Simulation summary

Q: What does r²SCAN give for Zn2STe in P3m1?
A: The conventional cell volume is 94.94 Å³ and the number of formula units Z is 1.

Q: What does vdW-DF-C09 give for trigonal Ba3P2O2Se6 in P-3m1, trigonal?
A: The conventional cell volume is 350.4 Å³ and the number of atoms in the cell is 13.

Task: estimate the r²SCAN result for CuBe in Pm-3m.
Answer: conventional cell volume 19.10 Å³ and number of formula units Z 1

Q: What does MS2 give for tetragonal ordered Mg0.25Zn0.75O in P-4m2, tetragonal?
A: The conventional cell volume is 95.15 Å³ and the number of atoms in the cell is 8.

Task: estimate the LAK result for orthorhombic HfGeSi2O8 in Immm, orthorhombic.
Answer: conventional cell volume 227.6 Å³, number of atoms in the cell 24 and volume per atom 9.485 Å³

Q: What does r²SCAN give for Y3GaAlN5 in I4mm?
A: The conventional cell volume is 261.1 Å³, the number of atoms in the cell is 20 and the volume per atom is 13.05 Å³.

Q: What does GGA-PBEsol give for triclinic Hf2V7C6 in P1, triclinic?
A: The conventional cell volume (Z = 1) is 163.4 Å³.

Task: estimate the r²SCAN result for B2 VRu.
Answer: conventional cell volume (2 atoms) 26.72 Å³